Formula & Space group & System & Theory & Remark & Result \\
\hline
InTa7O19 & P-6c2 & interstitial Mg & r2SCAN, against HSE06's band edges & - & defect's deepest level, from the nearer band edge 0.53 eV \\
Ba2In & Pnma & - & r2SCAN & the magnetic order is undecided & magnetic moment 0.17 μB per atom \\
Ti$_2$Rh$_3$Pd$_3$ & Pmmm, no. 47 & - & r2SCAN & - & plasma frequency 4.50 eV; rms Fermi velocity 3.51 ×10⁵ m/s; resistivity times mean free path 9.33 ×10⁻¹⁶ Ω m²; lowest plasma frequency 3.85 eV; highest plasma frequency 4.89 eV; resistivity times mean free path along best axis 7.72 ×10⁻¹⁶ Ω m² \\
alpha-SnO & P4/nmm & - & r2SCAN + spin-orbit coupling & The undoped crystal's own electrons and holes change the coefficient by 10 μV/K or more up to 10²⁰ per cm³ at 300 K, up to 10²⁰ at 600 K and up to 10²⁰ at 900 K, and the second set's often at heavier doping and lower temperature too. Those values, of which some even have their sign reversed, hang on the gap, and on giving electrons and holes the same relaxation time. r2SCAN usually makes a gap too narrow. HSE06 gives these bands a gap of 0.27 eV & undoped conductivity over relaxation time (a, 300 K) 1.2 ×10¹⁸ per Ω m s; undoped conductivity over relaxation time (a, 600 K) 4.4 ×10¹⁸ per Ω m s; undoped conductivity over relaxation time (a, 900 K) 8.4 ×10¹⁸ per Ω m s; undoped conductivity over relaxation time (c, 300 K) 0.96 ×10¹⁸ per Ω m s; undoped conductivity over relaxation time (c, 600 K) 3.3 ×10¹⁸ per Ω m s; undoped conductivity over relaxation time (c, 900 K) 6.3 ×10¹⁸ per Ω m s \\